{"formula": "BiAlO3", "sg": "R3m", "xc": "r²SCAN+rVV10, harmonic", "lowest optical phonon at Γ (negative if imaginary) by r2SCAN [cm⁻¹]": 122, "highest phonon at Γ without the LO shift by r2SCAN [cm⁻¹]": 675, "lowest phonon among the waves that double the cell (negative if imaginary) by r2SCAN [cm⁻¹]": -105, "most imaginary phonon (negative, or 0 if there is none) by r2SCAN [cm⁻¹]": -105, "top of the phonon spectrum by r2SCAN [cm⁻¹]": 773}
{"formula": "K4MgGa5", "sg": "Imm2", "xc": "DFT (r2SCAN)", "volume [Å³ per atom]": 29.0}
{"formula": "rock-salt CoO", "sg": "Fm-3m", "case": "double counting: following, kelvin: 1200", "xc": "PBEsol+DMFT at 1200 K, paramagnetic", "paramagnet's gap by DMFT [eV]": 3.1, "paramagnet's largest lasting local moment along one axis by DMFT [μB]": 2.9, "largest instantaneous local moment along one axis by DMFT [μB]": 2.89}
{"formula": "TmHg4Tl3", "sg": "Im-3m", "xc": "DFT (r2SCAN)", "volume [Å³ per atom]": 26.0}
{"formula": "K4MgH6", "sg": "R-3c", "xc": "r²SCAN+rVV10", "density [g/cm³]": 1.57, "energy above competing phases [meV/atom]": 28, "cohesive energy [eV/atom]": 2.10}
{"formula": "Cs5V2Cl9", "sg": "F222", "xc": "r²SCAN+rVV10", "density [g/cm³]": 3.52, "energy above competing phases [meV/atom]": 65, "cohesive energy [eV/atom]": 3.72}
{"formula": "Li7PaO6", "sg": "R3", "case": "spin-restricted", "xc": "DFT (r2SCAN)", "theoretical band gap [eV]": 3.92}
{"formula": "TaMoW2", "sg": "P4/mmm", "xc": "DFT (PBEsol)", "elastic constant C33 [GPa]": 486.3, "elastic constant C44 [GPa]": 114.2, "Drude plasma energy (mean over directions) [eV]": 6.985, "Drude plasma energy (in the basal plane) [eV]": 6.935, "Drude plasma energy (along c) [eV]": 7.084, "resistivity times mean free path, ρλ (mean over directions) [10⁻¹⁶ Ω m²]": 9.917}